Simulation summary

crystal & symmetry & system & method & remark & result \\
\hline
CeOs2 & Fd-3m & - & r²SCAN & - & shear modulus μ 24.1 GPa; E-modulus 70 GPa \\
In$_2$NSb & P$\bar{4}$m2 & - & GGA-PBEsol & - & DOS within ~0.2 eV of E$_F$ 0.425 states/eV per atom; ⟨v$_F$⟩ 5.468 10⁵ m/s \\
KNiCrF6 & F-43m & start: r²SCAN & spin-polarised G0W0@r2SCAN (with PBE+U's spin-orbit coupling added) & - & r2SCAN+G0W0 band gap with SOC 5.81 eV; conduction band edge spin splitting (r2SCAN+G0W0 with SOC) 0.76 eV; r2SCAN+G0W0+SOC separation between the conduction band edge and the lowest unoccupied d state 0.00 eV \\
monoclinic K$_3$YF$_6$ & - & - & r²SCAN & - & formation enthalpy -3.58 eV per atom \\
ordered CuHf$_{1.5}$Zr$_{0.5}$ & Cm & - & SevenNet-l3i5 (machine-learned potential) & doubtful: it relaxed to a cell whose proportions differ from the given one's by over 8% & bulk modulus B 98 GPa \\
Ni$_3$SnSiP & Cmc2$_1$ & - & r²SCAN & - & calculated energy gap 0.00 eV \\
K$_2$AgVSe$_4$ & Fddd & - & r2SCAN+rVV10 & - & theoretical density 4.10 g/cm^3; signed distance to the hull of all other phases (positive above) -21 meV/atom; atomization energy per atom 3.58 eV per atom \\
Hf2Zr3Ir3H & P63/mcm & - & a learned potential, quasi-harmonic to first order, on a structure that the potential relaxed and DFT didn't & - & average linear thermal expansion coefficient at 300 K (machine-learning potential) 9.3 ppm/°C; MLIP-predicted mean CLTE, 300 K to 1000 K 10.0 ppm/°C; Grüneisen γ (300 K, ML potential) 2.21; constant-volume temperature derivative of pressure at 300 K from a machine-learned force field 4.92 MPa/K; lattice thermal expansion coefficient (1/a)(da/dT) at 300 K with an ML potential 5.7 ppm/°C; linear thermal expansion coefficient along the b axis at 300 K from a machine-learned potential 5.7 ppm/°C \\